At the DFT (r2SCAN) level, monoclinic lanthanum protactinium uranium nitride La3Pa2UN6 (C2/m, #12) shows a theoretical Eg of 0.00 eV. At the GW (G0W0@r²SCAN) level, trigonal strontium zinc arsenide SrZn2As2 (P-3m1, #164) shows a theoretical Eg of 1.25 eV. At the DFT (r2SCAN) level, tetragonal scandium molybdenum rhodium boride Sc2MoRh5B2 (P4/mbm, #127) shows a theoretical Eg of 0.00 eV. According to hybrid DFT (HSE06), C5H7N3 (P212121) has a theoretical Eg of 4.30 eV.